| compound | symmetry | theory | remark | result |
|---|---|---|---|---|
| Na2PdC2 | P-3m1, no. 164 | r2SCAN + spin-orbit coupling | The undoped crystal's own electrons and holes change the coefficient by 10 μV/K or more up to 10¹⁹ per cm³ at 900 K, and the second set's often at heavier doping and lower temperature too. Those values hang on the gap, and on giving electrons and holes the same relaxation time. r2SCAN usually makes a gap too narrow. HSE06 gives these bands a gap of 1.49 eV | intrinsic a-axis conductivity normalised by the relaxation time τ at 600 K 0.0011 ×10¹⁸ per Ω m s; intrinsic a-axis conductivity normalised by the relaxation time τ at 900 K 0.046 ×10¹⁸ per Ω m s; σc/τ (undoped, 600 K) 0.0038 ×10¹⁸ per Ω m s; σc/τ (undoped, 900 K) 0.15 ×10¹⁸ per Ω m s |
| ZnIn3AsSe4 | P1 | r2SCAN + spin-orbit coupling | - | electrical conductivity per relaxation time σ/τ of the undoped material in its most conductive direction at 600 K 4e-05 ×10¹⁸ per Ω m s; electrical conductivity per relaxation time σ/τ of the undoped material in its most conductive direction at 900 K 0.0036 ×10¹⁸ per Ω m s; undoped electrical conductivity over relaxation time along the second principal axis at 600 K 3.5e-05 ×10¹⁸ per Ω m s; undoped electrical conductivity over relaxation time along the second principal axis at 900 K 0.0032 ×10¹⁸ per Ω m s; σ3/τ (undoped, 600 K) 3.4e-05 ×10¹⁸ per Ω m s; σ3/τ (undoped, 900 K) 0.0031 ×10¹⁸ per Ω m s |
| Pd2Sc2O7 | Fd-3m, no. 227 | r2SCAN + spin-orbit coupling | - | intrinsic conductivity normalised by the relaxation time τ at 900 K 0.00046 ×10¹⁸ per Ω m s |
| SrIn2N2 | P63/mmc, no. 194 | r2SCAN + spin-orbit coupling | The undoped crystal's own electrons and holes change the coefficient by 10 μV/K or more up to 10¹⁹ per cm³ at 900 K, and the second set's often at heavier doping and lower temperature too. Those values hang on the gap, and on giving electrons and holes the same relaxation time. r2SCAN usually makes a gap too narrow. HSE06 gives these bands a gap of 1.12 eV | intrinsic conductivity normalised by the relaxation time τ at 600 K 0.011 ×10¹⁸ per Ω m s; intrinsic conductivity normalised by the relaxation time τ at 900 K 0.14 ×10¹⁸ per Ω m s |
| Hf2Pt2InSb | I-42d, no. 122 | r2SCAN + spin-orbit coupling | The undoped crystal's own electrons and holes change the coefficient by 10 μV/K or more up to 10¹⁸ per cm³ at 900 K, and the second set's often at heavier doping and lower temperature too. Those values hang on the gap, and on giving electrons and holes the same relaxation time. HSE06 gives these bands a gap of 1.10 eV | intrinsic a-axis conductivity normalised by the relaxation time τ at 600 K 0.0013 ×10¹⁸ per Ω m s; intrinsic a-axis conductivity normalised by the relaxation time τ at 900 K 0.045 ×10¹⁸ per Ω m s; σc/τ (undoped, 600 K) 0.0013 ×10¹⁸ per Ω m s; σc/τ (undoped, 900 K) 0.043 ×10¹⁸ per Ω m s |
| BaHgS2 | Pmc21, no. 26 | r2SCAN + spin-orbit coupling | - | intrinsic conductivity normalised by the relaxation time τ at 900 K 0.00090 ×10¹⁸ per Ω m s |
| SrZnPF | P4/nmm, no. 129 | r2SCAN + spin-orbit coupling | The undoped crystal's own electrons and holes change the coefficient by 10 μV/K or more up to 10¹⁸ per cm³ at 900 K, and the second set's often at heavier doping and lower temperature too. Those values hang on the gap, and on giving electrons and holes the same relaxation time. r2SCAN usually makes a gap too narrow. HSE06 gives these bands a gap of 1.69 eV | intrinsic conductivity normalised by the relaxation time τ at 600 K 0.00013 ×10¹⁸ per Ω m s; intrinsic conductivity normalised by the relaxation time τ at 900 K 0.0095 ×10¹⁸ per Ω m s |
| Bi3In5S12 | C2/m, no. 12 | HSE06 + spin-orbit coupling | - | intrinsic conductivity normalised by the relaxation time τ at 900 K 4.9e-05 ×10¹⁸ per Ω m s |
| Ca6Ge2NF | Fm-3m | HSE06 + spin-orbit coupling | - | intrinsic conductivity normalised by the relaxation time τ at 300 K 4.5e-06 ×10¹⁸ per Ω m s; intrinsic conductivity normalised by the relaxation time τ at 600 K 0.0081 ×10¹⁸ per Ω m s; intrinsic conductivity normalised by the relaxation time τ at 900 K 0.13 ×10¹⁸ per Ω m s |
| YSbSe3 | P21/m, no. 11 | HSE06 + spin-orbit coupling | - | intrinsic conductivity normalised by the relaxation time τ at 600 K 2.5e-05 ×10¹⁸ per Ω m s; intrinsic conductivity normalised by the relaxation time τ at 900 K 0.0026 ×10¹⁸ per Ω m s |
| Rb2Te5 | C2/m | r2SCAN + spin-orbit coupling | The undoped crystal's own electrons and holes change the coefficient by 10 μV/K or more up to 10¹⁸ per cm³ at 600 K and up to 10¹⁹ at 900 K, and the second set's often at heavier doping and lower temperature too. Those values, of which some even have their sign reversed, hang on the gap, and on giving electrons and holes the same relaxation time. r2SCAN usually makes a gap too narrow. HSE06 gives these bands a gap of 0.76 eV | intrinsic conductivity normalised by the relaxation time τ at 300 K 0.00052 ×10¹⁸ per Ω m s; intrinsic conductivity normalised by the relaxation time τ at 600 K 0.12 ×10¹⁸ per Ω m s; intrinsic conductivity normalised by the relaxation time τ at 900 K 0.98 ×10¹⁸ per Ω m s |
| Ag3Cu3P2S8 | P1, no. 1 | r2SCAN + spin-orbit coupling | - | intrinsic conductivity normalised by the relaxation time τ at 900 K 0.00055 ×10¹⁸ per Ω m s |
| PbS | Pnma, no. 62 | HSE06 + spin-orbit coupling | - | intrinsic conductivity normalised by the relaxation time τ at 600 K 1.9e-05 ×10¹⁸ per Ω m s; intrinsic conductivity normalised by the relaxation time τ at 900 K 0.0030 ×10¹⁸ per Ω m s |
| Ca4BiNTe | Cmcm, no. 63 | r2SCAN + spin-orbit coupling | The undoped crystal's own electrons and holes change the coefficient by 10 μV/K or more up to 10¹⁸ per cm³ at 900 K, and the second set's often at heavier doping and lower temperature too. Those values hang on the gap, and on giving electrons and holes the same relaxation time. r2SCAN usually makes a gap too narrow. HSE06 gives these bands a gap of 0.87 eV | σc/τ (undoped, 300 K) 1e-05 ×10¹⁸ per Ω m s; σc/τ (undoped, 600 K) 0.0091 ×10¹⁸ per Ω m s; σc/τ (undoped, 900 K) 0.12 ×10¹⁸ per Ω m s |
| AgAuTe4 | P2/c | HSE06 + spin-orbit coupling | - | intrinsic conductivity normalised by the relaxation time τ at 300 K 0.43 ×10¹⁸ per Ω m s; intrinsic conductivity normalised by the relaxation time τ at 600 K 2.1 ×10¹⁸ per Ω m s; intrinsic conductivity normalised by the relaxation time τ at 900 K 5.3 ×10¹⁸ per Ω m s |
| Ba5Bi2O2 | P4/mmm, no. 123 | r2SCAN + spin-orbit coupling | The undoped crystal's own electrons and holes change the coefficient by 10 μV/K or more up to 10¹⁸ per cm³ at 300 K, up to 10¹⁹ at 600 K and up to 10¹⁹ at 900 K, and the second set's often at heavier doping and lower temperature too. Those values hang on the gap, and on giving electrons and holes the same relaxation time. r2SCAN usually makes a gap too narrow. HSE06 gives these bands a gap of 0.16 eV | intrinsic conductivity normalised by the relaxation time τ at 300 K 0.34 ×10¹⁸ per Ω m s; intrinsic conductivity normalised by the relaxation time τ at 600 K 1.2 ×10¹⁸ per Ω m s; intrinsic conductivity normalised by the relaxation time τ at 900 K 2.4 ×10¹⁸ per Ω m s |